crystal & symmetry & system & theory & remark & result \\
\hline
Sr$_2$Cr$_2$O$_7$ & P$\bar{1}$ & - & r²SCAN+U & - & electron effective mass for density of states calculations 8.2 m_e; effective conduction band density of states (300 K) 5.9e+20 per cm³; energy distance to the next-lowest conduction band with the same spin orientation 0.00 eV; energy distance to the bottom of the conduction band of opposite spin 0.83 eV; hole effective mass m$_h$* 14 m_e; m$_h$* (DOS) 6.9 m_e \\
D019 Ti$_3$Al & - & (10$\bar{1}$1) surface plane, 13.5 Å film & EAM (force field) & - & γ$_{surf}$ 1.55 J m⁻² \\
Cs$_2$(AsF$_6$)F$_2$ & C2/m & - & r²SCAN shifted to the HSE06 gap & - & RI at 589 nm (along b) 1.36; index of refraction at 589 nm along a principal axis tilted 20° from a 1.37; principal index of refraction at λ = 589 nm with vibration direction 43° from c 1.49 \\
KHoS$_2$(10$\bar{1}$1) (R$\bar{3}$m) with a SrO(100) (Fm$\bar{3}$m) overlayer & - & - & r²SCAN+rVV10 with HSE06 band edges & 4f levels left out & barrier height for holes going from SrO to KHoS$_2$ 0.626 eV; barrier height for electrons going from KHoS$_2$ to SrO 2.22 eV \\